NaLiSi3O7 (C2221); r2SCAN; magnetic moment: 0.00 μB/formula unit
orthorhombic LiEuO2 (Pnma, #62); HSE06; magnetic moment: 6.0 μB/formula unit
TaMoS3Te (P3m1); r²SCAN+D3(BJ) (remark: doubtful: two programs disagree under rVV10; another spin order may be lower); magnetic moment: 0.84 μB/formula unit
hexagonal Hf3V2Ge3 (P63/mcm, #193); r2SCAN; magnetic moment: 0.00 μB/formula unit
orthorhombic BiScS3 (Pnma, #62); HSE06+D3; magnetic moment: 0.00 μB/formula unit
orthorhombic ZrMnGe (Pnma, #62); rev-vdW-DF2 (remark: other calculations of this phase find no net moment); magnetic moment: 1.65 μB/formula unit
monoclinic Y2CrMnO6 (P21/c, #14); r²SCAN+rVV10 (remark: not the ground state); magnetic moment: 7.0 μB/formula unit
hexagonal Y2AgGe3 (P-6m2, #187); r2SCAN; magnetic moment: 0.00 μB/formula unit
cubic LaIrB (P213, #198); r2SCAN; magnetic moment: 0.00 μB/formula unit
Cu2FeO2(BO3) (P21/c); r²SCAN+U; magnetic moment: 0.00 μB/formula unit
CuCN2 (Cmcm); r2SCAN; magnetic moment: 0.00 μB/formula unit
tetragonal CuMnSbO6 (P42nm, #102); r²SCAN+U; magnetic moment: 0.00 μB/formula unit
TiMnAs (P-62m); PBEsol; magnetic moment: 0.32 μB/formula unit
Tm4Os7Ge6 (Im-3m); r2SCAN (remark: 4f moments left out); magnetic moment: 0.00 μB/formula unit
tetragonal Mo9H (I-4m2, #119); r2SCAN; magnetic moment: 0.00 μB/formula unit
monoclinic FeRhO4 (P21/c, #14); r²SCAN+U; magnetic moment: 3.02 μB/formula unit
triclinic AgGa3(NO2)4(NO3)16 (P1, #1); r²SCAN+rVV10 (remark: the magnetic order is undecided); magnetic moment: 2.00 μB/formula unit
AgAuInAlTe4 (I-4); HSE06+D3; magnetic moment: 0.00 μB/formula unit
tetragonal GeSi3 (P-4m2, #115); r2SCAN; magnetic moment: 0.00 μB/formula unit
cubic Fe4Co3Ni (Im-3m, #229); PBEsol; magnetic moment: 16.63 μB/formula unit
tetragonal Ca2RuZnO6 (I4/m, #87); HSE06 (remark: another spin order may be lower); magnetic moment: 2.0 μB/formula unit
hexagonal Sn2Mo15S19 (P63/m, #176); r2SCAN; magnetic moment: 1.62 μB/formula unit
Cr3Co13 (Amm2); r2SCAN; magnetic moment: 19.43 μB/formula unit
monoclinic Ti5N4 (C2/c, #15); r2SCAN; magnetic moment: 0.00 μB/formula unit